crystal, space group, method, result
ordered W₀.₅Mo₀.₅PI, Pmc2₁, optB88-vdW, conventional cell volume 286.3 Å³; number of atoms in the cell 12
Hf₅N₅O₂, C2/m, GGA-PBEsol, volume of the unit cell 272.2 Å³; number of formula units Z 2
Ce₂ONS, P3m1, r2SCAN meta-GGA, cell volume (Z = 1) 91.35 Å³
CdZnSeTe, Pm, SevenNet-0 (machine-learned potential), conventional cell volume 237.4 Å³; number of formula units Z 2